First-principles data

| compound | space group | functional | result |
|---|---|---|---|
| Sc4C2SbAs | #38 | DFT (PBEsol) | volume of the conventional unit cell 267.3 Å³; number of formula units Z 2 |
| Heusler Ni2HfSn | - | OFR2 | conventional cell volume 238.7 Å³; number of formula units Z 4 |
| rutile RhO2 | - | PET-OMAD-S (machine-learned potential) | conventional cell volume 61.52 Å³; number of formula units Z 2 |
| Rh3Co4Ni | #25 | DFT (PBEsol) | unit-cell volume 94.27 Å³; number of atoms in the cell 8; volume per atom 11.78 Å³ |
| HfZr2GeO8 | Cm | DFT (PBE) | volume of the unit cell 325.8 Å³; number of atoms in the cell 24 |
| Ti2WC2 | R3m | OFR2 | unit cell volume (hexagonal axes) 172.8 Å³; number of atoms in the cell 15 |
| Sr2Pd4As2BiP | #99 | DFT (PBE) | unit cell volume (10 atoms) 213.8 Å³; volume per atom 21.38 Å³ |
| Sc4ZrAg | P4/mmm | DFT (PBEsol) | unit cell volume (6 atoms) 131.9 Å³ |
| ZnO | - | DFT (PBEsol) | cell volume V (4 atoms) 47.11 Å³; volume per atom 11.78 Å³ |
| HfNiPdZn | #129 | DFT (r2SCAN) | unit-cell volume (Z = 2) 118.1 Å³; volume per atom 14.76 Å³ |
| Na2ScMoO4 | P2/m | r2SCAN+U | conventional cell volume (Z = 1) 93.28 Å³ |
| MnNi3 | #166 | PET-OMat-S (machine-learned potential) | unit cell volume (hexagonal axes, Z = 9) 405.7 Å³ |
| LuHgSn | #216 | optB88-vdW | cell volume (Z = 4) 321.8 Å³ |
| BiScTeO6 | P-31c | r2SCAN+rVV10 | volume of the conventional unit cell 240.7 Å³; number of atoms in the cell 18; volume per atom 13.37 Å³ |
| HfTe | #109 | DFT (PBEsol) | volume of the unit cell (8 atoms) 182.3 Å³ |
| Mg2In | #189 | DFT (r2SCAN) | unit cell volume 203.7 Å³; number of atoms in the cell 9 |
| Ti2CoPb | F-43m | SevenNet-0 (machine-learned potential) | unit-cell volume 267.4 Å³; number of atoms in the cell 16 |
| KPtF6 | #166 | PET-MAD-S 1.6 (machine-learned potential) | unit cell volume (hexagonal axes) 355.1 Å³; number of atoms in the cell 24 |
| Ru2RhCo | #10 | DFT (r2SCAN) | volume of the unit cell 51.24 Å³; number of atoms in the cell 4 |
| Hf3SnO8 | #121 | PET-OMat-S (machine-learned potential) | conventional cell volume (Z = 2) 274.2 Å³ |
| Sr2AuBi | #225 | r2SCAN+rVV10 | volume of the unit cell (Z = 4) 495.2 Å³ |
| LiHfSn | #194 | DFT (r2SCAN) | cell volume V 113.6 Å³; number of formula units Z 2; volume per atom 18.93 Å³ |
| CsPd3HgO2 | #166 | DFT (r2SCAN) | unit cell volume (hexagonal axes, Z = 3) 519.5 Å³ |
| ordered Sr0.5Ca0.5Ag3 | #25 | DFT (r2SCAN) | conventional cell volume 181.9 Å³; number of atoms in the cell 8 |